Calculated properties

orthorhombic scandium hafnium germanide (Sc5Hf5Ge6) (Amm2) by r2SCAN -> E_form -0.81 eV per atom